Computed values

Task: estimate the GFN1-xTB (tight binding) result for NiNb2S5 (Cmcm) (remark: doubtful: it relaxed to a cell whose proportions differ from the given one's by over 8%).
Answer: volume of the unit cell 523.2 Å³ and number of formula units Z 4

Task: estimate the r2SCAN+rVV10 result for K2Pu2VS6 (C2/m).
Answer: volume of the unit cell 572.0 Å³ and number of atoms in the cell 22

Task: estimate the DFT-PBEsol result for CaRhSi3 (I4mm).
Answer: volume of the unit cell 168.9 Å³, number of formula units Z 2 and volume per atom 16.89 Å³

Q: What does EAM (force field) give for cubic Laves phase TaCo2?
A: The volume of the unit cell (24 atoms) is 312.6 Å³.